GGA-PBEsol predicts that Y6Mg2AlIn3 (I4mm) (on the lattice of Y6Zn2AlIn3) has a lowest zone-center optical phonon frequency (negative if imaginary) of 70.89 1/cm.

HISS gives ScHf2Cu3 (P4/mmm) a lowest zone-center optical phonon frequency (negative if imaginary) of 63.65 1/cm.

Stillinger-Weber (force field) gives CdZn$_3$Hg$_2$S$_5$Se (Cm) ((001) in-plane biaxial strain of +3.6%, no out-of-plane cell relaxation) a lowest zone-center optical phonon frequency (negative if imaginary) of 46.40 1/cm.

PET-MAD-S 1.6 (machine-learned potential) gives CaSiTeO$_6$ (P312) a lowest zone-center optical phonon frequency (negative if imaginary) of 195.9 1/cm, a κ$_l$,avg (300 K) of 13.83 W m⁻¹ K⁻¹, a basal-plane (⊥ c) lattice thermal conductivity at T = 300 K of 17.49 W m⁻¹ K⁻¹, a c-axis component of the lattice thermal conductivity tensor at 300 K of 6.504 W m⁻¹ K⁻¹ and a κ$_l$,avg (300 K, no isotope scattering) of 14.14 W m⁻¹ K⁻¹.